ZrMnPt2 intermetallic [I-4m2], (100) facet, 3.9 Å film | r2SCAN meta-GGA (remark: doubtful: it includes the strain energy of another functional's geometry) | surface energy: 1.77 J/m2
geikielite (MgTiO3) [R-3], (10-17) facet | r2SCAN+rVV10 | surface energy: 1.39 J/m2